Computed values

Sr3Ga2P4 (101) surface in C2/c, monoclinic, outermost layer Ga, subsurface P; DFT (r2SCAN); out-of-plane displacement of outer gallium atoms (positive away from the slab centre) -0.69 angstrom
VZn3 (111) surface in P4/mmm, tetragonal, outermost layer VZn3, subsurface VZn3; DFT (r2SCAN); out-of-plane displacement of outer zinc atoms (positive away from the slab centre) 0.08 angstrom; out-of-plane displacement of outer vanadium atoms (positive away from the slab centre) -0.08 angstrom
LaYPt2Ga2 in P-3m1, (0001) surface, ending in half a plane of La over PtGa; DFT (r2SCAN); out-of-plane displacement of outer lanthanum atoms (positive away from the slab centre) -0.40 angstrom
Tm(NO3)3 (100) surface in P21/c, monoclinic, outermost layer O, subsurface O and N; r2SCAN+rVV10; out-of-plane displacement of outer oxygen atoms (positive away from the slab centre) -0.02 angstrom